## ZrTaC (C2/m, no. 12)
r²SCAN results
mean Bader charge (Zr): 1.46 e
mean Bader charge (Ta): 0.58 e
mean Bader charge (C): -2.04 e

## Ta₄MoCr (P4/mmm, no. 123)
r²SCAN results
mean Bader charge (Ta): 0.22 e
mean Bader charge (Mo): -0.61 e
mean Bader charge (Cr): -0.27 e

## C₄H₁₂F₃FeN₂O₄S (P1̄, no. 2)
r²SCAN+rVV10 results
mean Bader charge (F): -0.75 e

## La2AgIn (P4/mmm)
r²SCAN results
mean Bader charge (La): 1.23 e
mean Bader charge (Ag): -1.22 e
mean Bader charge (In): -1.23 e

## ScGaF₆ (Fm3̄m, no. 225)
r²SCAN results
mean Bader charge (Sc): 2.30 e
mean Bader charge (Ga): 2.26 e
mean Bader charge (F): -0.76 e

## SrZnAl₂ (Cmcm, no. 63)
r²SCAN results
mean Bader charge (Sr): 1.30 e
mean Bader charge (Zn): -1.82 e
mean Bader charge (Al): 0.26 e

## BaSi₂P₂ (P4₂mc, no. 105)
r²SCAN results
mean Bader charge (Ba): 1.40 e
mean Bader charge (Si): 0.99 e
mean Bader charge (P): -1.69 e

## TiO(SeO₄) (Pnma, no. 62)
r²SCAN results
mean Bader charge (Ti): 2.40 e
mean Bader charge (Se): 3.12 e
mean Bader charge (O): -1.11 e

## LiAuI₆ (P1̄, no. 2)
r²SCAN+rVV10 results
mean Bader charge (Li): 0.91 e
mean Bader charge (Au): 0.13 e
mean Bader charge (I): -0.17 e

## K₂HgSe₂ (C2/m, no. 12)
r²SCAN+rVV10 results
mean Bader charge (K): 0.81 e
mean Bader charge (Hg): 0.20 e
mean Bader charge (Se): -0.91 e

## Rh₂ZrIn (Fm3̄m, no. 225)
r²SCAN results
mean Bader charge (Rh): -1.05 e
mean Bader charge (Zr): 1.70 e
mean Bader charge (In): 0.40 e

## FePd₅Ag₂ (I4/mmm, no. 139)
r²SCAN results
mean Bader charge (Fe): 0.87 e
mean Bader charge (Pd): -0.21 e
mean Bader charge (Ag): 0.10 e

## Sc₃Ru₃As₂P (P6̄2m, no. 189)
r²SCAN results
mean Bader charge (Sc): 1.60 e
mean Bader charge (Ru): -0.52 e
mean Bader charge (As): -1.32 e
mean Bader charge (P): -0.60 e

## K₂AgAs (Cmcm, no. 63)
r²SCAN+rVV10 results
mean Bader charge (K): 0.74 e
mean Bader charge (Ag): -0.26 e
mean Bader charge (As): -1.23 e

## Ba₂Ag₃Zn₂ (C2/m, no. 12)
r²SCAN results
mean Bader charge (Ba): 1.18 e
mean Bader charge (Ag): -0.60 e
mean Bader charge (Zn): -0.28 e

## Y₂Ni₂Pt₅Cu (P4/mbm, no. 127)
r²SCAN results
mean Bader charge (Y): 1.82 e
mean Bader charge (Ni): -0.01 e
mean Bader charge (Pt): -0.77 e
mean Bader charge (Cu): 0.25 e